NaZnSb (sodium zinc antimonide) in Pbca, No. 61
functional: r2SCAN, harmonic
band-edge frequency ratio f_upper/f_lower of the first phononic bandgap calculated with r2SCAN (1 if no gap exists): 1.12
zero-point energy (ZPE) calculated with r2SCAN: 23.6 meV per atom
harmonic vibrational entropy at 298 K from r2SCAN: 118.8 J/(mol K)

CoTi2Te4 in C2/m, No. 12
functional: PBEsol+DMFT
Sommerfeld coefficient: 21.756 mJ/(mol K²)

Sr2CuCrO3S in P4/nmm, No. 129
functional: r2SCAN
isochoric molar heat capacity at 50 K: 39.2 J/(mol K)
isochoric molar heat capacity at 100 K: 92.8 J/(mol K)
isochoric molar heat capacity at 200 K: 147.2 J/(mol K)
isochoric molar heat capacity at 298 K: 170.4 J/(mol K)
isochoric molar heat capacity at 600 K: 191.2 J/(mol K)
isochoric molar heat capacity at 1000 K: 196.0 J/(mol K)

SmRh6Ge4 in P-6m2, No. 187
functional: r2SCAN
formation energy relative to the convex hull: 0.0 meV per atom
density of states at the Fermi level: 0.35 per eV per atom
band-structure Sommerfeld coefficient γ_band: 9.0 mJ/(mol K²)
mass density: 10.32 g/cm^3

LaMo6S8 in R-3
functional: r2SCAN
formation energy relative to the convex hull: 0.0 meV per atom
atomization energy per atom: 5.21 eV per atom
density of states at the Fermi level: 0.46 per eV per atom
band-structure Sommerfeld coefficient γ_band: 16.2 mJ/(mol K²)
mass density: 5.71 g/cm^3
lab value: Sommerfeld coefficient 37.9 mJ/(mol K²) (Chevrel phase)

CaVO2 in R-3m, No. 166
functional: r2SCAN+U
vibrational entropy at 50 K: 1.6 J/(mol K)
vibrational entropy at 100 K: 11.2 J/(mol K)
vibrational entropy at 200 K: 42.4 J/(mol K)
vibrational entropy at 298 K: 71.2 J/(mol K)
vibrational entropy at 600 K: 132.8 J/(mol K)
vibrational entropy at 1000 K: 182.0 J/(mol K)

Ba2Ag4GeBi3 in P-4m2, No. 115
functional: r2SCAN+rVV10
formation energy relative to the convex hull: 72 meV per atom
atomization energy per atom: 3.29 eV per atom
density of states at the Fermi level: 0.37 per eV per atom
band-structure Sommerfeld coefficient γ_band: 8.8 mJ/(mol K²)
mass density: 8.54 g/cm^3
SOC-corrected formation energy: -0.405 eV per atom

La3GaO in Pm-3m, No. 221
functional: r2SCAN+rVV10
formation energy relative to the convex hull: 1 meV per atom
atomization energy per atom: 5.27 eV per atom
density of states at the Fermi level: 0.54 per eV per atom
band-structure Sommerfeld coefficient γ_band: 6.30 mJ/(mol K²)
mass density: 6.73 g/cm^3

LaNi2Si2N in P4/mmm
functional: PBEsol+DMFT
Sommerfeld coefficient: 3.408 mJ/(mol K²)

GaRh3 in I4/mmm
functional: PBEsol+DMFT
Sommerfeld coefficient: 7.168 mJ/(mol K²)

NaTiSe2 in R-3m, No. 166
functional: r2SCAN
formation energy relative to the convex hull: 0.0 meV per atom
atomization energy per atom: 4.10 eV per atom
density of states at the Fermi level: 0.29 per eV per atom
band-structure Sommerfeld coefficient γ_band: 2.72 mJ/(mol K²)
mass density: 4.48 g/cm^3

In2GaBi2 in Ibam
functional: r2SCAN+rVV10
formation energy relative to the convex hull: 121 meV per atom
atomization energy per atom: 2.59 eV per atom
density of states at the Fermi level: 0.47 per eV per atom
band-structure Sommerfeld coefficient γ_band: 5.50 mJ/(mol K²)
mass density: 9.04 g/cm^3
SOC-corrected formation energy: 0.086 eV per atom

LaYBi in Cmcm
functional: r2SCAN+rVV10
formation energy relative to the convex hull: 94 meV per atom
atomization energy per atom: 4.48 eV per atom
density of states at the Fermi level: 0.58 per eV per atom
band-structure Sommerfeld coefficient γ_band: 4.08 mJ/(mol K²)
mass density: 7.75 g/cm^3
SOC-corrected formation energy: -0.753 eV per atom

Ti2Mn5FeB2 in P4/mbm
functional: r2SCAN
formation energy relative to the convex hull: 94 meV per atom
atomization energy per atom: 4.55 eV per atom
density of states at the Fermi level: 0.39 per eV per atom
band-structure Sommerfeld coefficient γ_band: 9.2 mJ/(mol K²)
mass density: 6.33 g/cm^3

Ba2GaSnAs in P21/m
functional: r2SCAN+rVV10
formation energy relative to the convex hull: 38 meV per atom
atomization energy per atom: 3.74 eV per atom
density of states at the Fermi level: 0.03 per eV per atom
band-structure Sommerfeld coefficient γ_band: 0.35 mJ/(mol K²)
mass density: 5.05 g/cm^3
SOC-corrected formation energy: -0.937 eV per atom

Fe3Sn7 in Im-3m, double counting: fixed, bands: r2scan, kelvin: 600
functional: r2SCAN+DMFT at 600 K with a fixed double counting
proportion of states on the magnetic ions at the poorer edge of the DMFT band gap, defined as 0 if the gap is absent or set by a broad band: 0.00 %
electronic heat capacity coefficient by DMFT: 68 mJ/(mol K²)

Fe2Pt2Cu in C2/m, No. 12
functional: r2SCAN
formation energy relative to the convex hull: 54 meV per atom
atomization energy per atom: 5.14 eV per atom
density of states at the Fermi level: 0.47 per eV per atom
band-structure Sommerfeld coefficient γ_band: 5.55 mJ/(mol K²)
mass density: 13.82 g/cm^3
SOC-corrected formation energy: -0.211 eV per atom

ScZrRh2 in Fm-3m, No. 225
functional: PBEsol+DMFT
Sommerfeld coefficient: 8.224 mJ/(mol K²)

Sn5Te7 in P-3m1
functional: r2SCAN+rVV10
formation energy relative to the convex hull: 0.0 meV per atom
atomization energy per atom: 3.15 eV per atom
density of states at the Fermi level: 0.48 per eV per atom
band-structure Sommerfeld coefficient γ_band: 13.7 mJ/(mol K²)
mass density: 6.49 g/cm^3
SOC-corrected formation energy: -0.240 eV per atom

PtMo2Se2Te4 in P-6m2, No. 187, under biaxial strain of +1% in the (0001) plane
functional: PBEsol+DMFT
Sommerfeld coefficient: 9.000 mJ/(mol K²)

TaTi2Se6 in C2/m, No. 12
functional: PBEsol+DMFT
Sommerfeld coefficient: 10.206 mJ/(mol K²)

Ho2Te5 in Cmcm, No. 63
functional: r2SCAN+rVV10
remark: 4f levels left out
formation energy relative to the convex hull: 15 meV per atom
density of states at the Fermi level: 0.16 per eV per atom
band-structure Sommerfeld coefficient γ_band: 2.59 mJ/(mol K²)
mass density: 7.90 g/cm^3
SOC-corrected formation energy: -1.177 eV per atom

TaZn2 in P63/mmc
functional: r2SCAN
formation energy relative to the convex hull: 0.0 meV per atom
atomization energy per atom: 3.79 eV per atom
density of states at the Fermi level: 0.32 per eV per atom
band-structure Sommerfeld coefficient γ_band: 2.25 mJ/(mol K²)
mass density: 11.86 g/cm^3
SOC-corrected formation energy: -0.158 eV per atom

TaCoNi4 in F-43m, No. 216
functional: r2SCAN
formation energy relative to the convex hull: 59 meV per atom
atomization energy per atom: 5.39 eV per atom
density of states at the Fermi level: 0.52 per eV per atom
band-structure Sommerfeld coefficient γ_band: 7.32 mJ/(mol K²)
mass density: 11.24 g/cm^3
SOC-corrected formation energy: -0.176 eV per atom